Computed values

Fe5Sb(PO4)6 in P1, No. 1 was studied in r2SCAN+U, where its E_hull equals 23 meV/atom, its density equals 3.64 g/cm^3 and its E_form (SOC) equals -2.161 eV/atom.

YAgSn2S4 in P2/m, No. 10 was studied in r2SCAN, where its E_hull equals 119 meV/atom, its cohesive energy equals 4.07 eV/atom, its density equals 5.05 g/cm^3 and its E_form (SOC) equals -0.901 eV/atom.

Ra2CaUO6 in C2/m, No. 12 was studied in r2SCAN, where its E_hull equals 0.0 meV/atom, its cohesive energy equals 6.09 eV/atom, its density equals 8.09 g/cm^3 and its E_form (SOC) equals -3.363 eV/atom.

Within r2SCAN+rVV10, Cs2Cu2ZrSe4 in C222 is found to have an E_hull of 13 meV/atom, a cohesive energy of 4.13 eV/atom and a density of 5.26 g/cm^3.

Within r2SCAN, AgCu2MgO2(SeO4)2 in P1 is found to have an E_hull of 108 meV/atom, a cohesive energy of 3.74 eV/atom and a density of 4.49 g/cm^3.

Tl3Er2YSe6 in C2/m, No. 12 was studied in r2SCAN+rVV10 (remark: 4f levels left out), where its E_hull equals 0.0 meV/atom, its density equals 7.43 g/cm^3 and its E_form (SOC) equals -1.570 eV/atom.

C19H14F3OP in P-1 was studied in r2SCAN+rVV10, where its E_hull equals 221 meV/atom, its cohesive energy equals 5.20 eV/atom and its density equals 1.53 g/cm^3.

CuTeBr in P21/c, No. 14 was studied in r2SCAN+rVV10, where its E_hull equals 8 meV/atom, its cohesive energy equals 2.98 eV/atom, its density equals 5.61 g/cm^3 and its E_form (SOC) equals -0.269 eV/atom.

Within r2SCAN+U, NiGa2O4 in P4122, No. 91 is found to have an E_hull of 0.0 meV/atom and a density of 6.16 g/cm^3.

Within r2SCAN+rVV10, Fr2ZrAg2Po4 in C222 is found to have an E_hull of 0.0 meV/atom, a density of 7.49 g/cm^3 and an E_form (SOC) of -0.625 eV/atom.

La2ZrO5 in Pnma was studied in r2SCAN, where its E_hull equals 20 meV/atom, its cohesive energy equals 7.21 eV/atom and its density equals 5.95 g/cm^3.

Within r2SCAN, BaSrBiSbO6 in F-43m is found to have an E_hull of 61 meV/atom, a cohesive energy of 4.75 eV/atom, a density of 6.99 g/cm^3 and an E_form (SOC) of -2.123 eV/atom.

KLiFeBr5 in C2/c, No. 15 was studied in r2SCAN+U+rVV10, where its E_hull equals 45 meV/atom and its density equals 3.42 g/cm^3.

Na3Mg(CO3)(PO4) in P21/m, No. 11 was studied in r2SCAN, where its E_hull equals 0.0 meV/atom, its cohesive energy equals 5.10 eV/atom and its density equals 2.77 g/cm^3. In experiments on it, the density is 2.72 g/cm³ (bradleyite, 293 K).

MgSc2HfN4 in P2/m, No. 10 was studied in r2SCAN, where its E_hull equals 28 meV/atom, its cohesive energy equals 6.31 eV/atom, its density equals 6.44 g/cm^3 and its E_form (SOC) equals -1.902 eV/atom.

Within r2SCAN+rVV10, Cs2RbUBr8 in P2/m, No. 10 is found to have an E_hull of 100 meV/atom, a cohesive energy of 3.37 eV/atom, a density of 4.04 g/cm^3 and an E_form (SOC) of -1.688 eV/atom.

NaRaSb in P-62m was studied in r2SCAN+rVV10, where its E_hull equals 0.0 meV/atom, its cohesive energy equals 2.85 eV/atom, its density equals 5.52 g/cm^3 and its E_form (SOC) equals -0.983 eV/atom.

Within r2SCAN+rVV10, C3H5N in Pnma is found to have an E_hull of 175 meV/atom, a cohesive energy of 4.46 eV/atom and a density of 1.11 g/cm^3.

Within r2SCAN+U, Na2PuBr2Cl4 in C2/m, No. 12 is found to have an E_hull of 36 meV/atom and a density of 3.59 g/cm^3.

Rb4KNp3O12 in Im-3m, No. 229 was studied in r2SCAN, where its E_hull equals 0.0 meV/atom, its cohesive energy equals 5.25 eV/atom, its density equals 6.32 g/cm^3 and its E_form (SOC) equals -2.740 eV/atom.

Within r2SCAN, Y2MgRhO6 in P21/c, No. 14 is found to have an E_hull of 20 meV/atom, a cohesive energy of 6.06 eV/atom and a density of 5.88 g/cm^3.

Within r2SCAN, EuYbH2Br2 in P4mm, No. 99 is found to have an E_hull of 17 meV/atom, a cohesive energy of 3.43 eV/atom, a density of 6.67 g/cm^3 and an E_form (SOC) of -1.484 eV/atom.

Within r2SCAN+rVV10, Sc2O2BrCl in Pmm2, No. 25 is found to have an E_hull of 11 meV/atom, a cohesive energy of 6.02 eV/atom and a density of 3.41 g/cm^3.

Within r2SCAN+rVV10, NbF5 in Pnma, No. 62 is found to have an E_hull of 14 meV/atom, a cohesive energy of 5.21 eV/atom and a density of 3.44 g/cm^3. Experiment gives NbF5 (monoclinic, C2/m) a density of 3.54 g/cm³ (calculated from X-ray cell).